Simulation summary

cubic ordered K0.25Na0.75I (space group No. 221) was studied in HSE06 (remark: doubtful: it includes the strain energy of another functional's geometry), where its ΔH_mix relative to NaI (Fm-3m) and KI (Fm-3m) equals 28.36 meV atom⁻¹.